First-principles data

Calculations on Rh₂(SeO₃)₃ (space group #176) (at 300 K) with r²SCAN yield a lattice thermal conductivity (a) of 4.2 W/(m K), a lattice thermal conductivity (b) of 4.2 W/(m K) and a lattice thermal conductivity (c) of 12 W/(m K).